Computed values

Q: What does DFT (r2SCAN) give for ZrIn (R-3m, rhombohedral) (no spin)?
A: The calculated energy band gap is 0.00 eV.

Task: estimate the DFT (PBEsol) result for MgCuP (P6_3/mmc, hexagonal).
Answer: density ρ 4.299 g cm⁻³, average nearest-neighbor distance ⟨dNN⟩ 2.446 angstrom, a-axis lattice constant 3.887 angstrom, lattice constant c 7.015 angstrom and mean distance between the magnesium site and the 12 closest atoms 2.848 angstrom

Q: What does DFT (PBE) give for InAlN2 (P3m1, trigonal)?
A: The lowest Γ-point phonon frequency excluding acoustic modes (imaginary reported as negative) is 144.3 cm⁻¹.

Q: What does DFT (r2SCAN) give for orthorhombic palladium disulfide?
A: The electronic contribution to the dielectric constant is 11.18, the min. optical phonon freq. is 21 cm⁻¹, the ω_max(Γ) with LO–TO splitting is 475 cm⁻¹, the maximum refractive index n over all polarization directions is 3.77 and the mean Born effective charge Z* of palladium is -0.36 e.